{"formula": "Y2BiNiO6", "sg": "Fmmm, #69", "xc": "r²SCAN+U+rVV10", "magnetic moment per formula unit [μB]": 0.00}
{"formula": "CsAsO3", "sg": "Pma2, #28", "xc": "r2SCAN meta-GGA", "magnetic moment [μB/formula unit]": 0.00}